| crystal | space group | functional | result |
|---|---|---|---|
| LiCaScF6 | P-31c | HSE06 | theoretical least direct gap 9.72 eV |
| TlZrTe$_{2}$ | P6$_{3}$/mmc, hexagonal | r2SCAN | bulk modulus 35 GPa |
| Tl$_{2}$AgCuF$_{6}$ | Fm$\bar{3}$m, cubic | r2SCAN+rVV10 | density 7.74 g/cm³; energy above competing phases 12 meV/atom; cohesive energy 3.54 eV/atom |
| ordered Sn$_{0.5}$Ge$_{0.5}$O$_{2}$ | Pmn2$_{1}$, orthorhombic | HSE06 | theoretical smallest direct gap 2.391 eV |
| BaLaCuO$_{4}$ | I4mm, tetragonal | r2SCAN | formation energy -2.43 eV per atom |
| IrAsSe | P2$_{1}$3, cubic | PBEsol | Poisson's ratio (Hill average) 0.248; longitudinal speed of sound in a polycrystal 5.373 km/s; transverse speed of sound in a polycrystal 3.111 km/s; elastic Debye temperature 396.0 K |
| Hg$_{4}$(OH)Cl$_{3}$ | Pm, monoclinic | r2SCAN+D4 | density 7.22 g/cm³; energy above competing phases 17 meV/atom |
| BaPbCu4O6 | C2221 | r2SCAN | density 6.96 g/cm³; cohesive energy 4.30 eV/atom |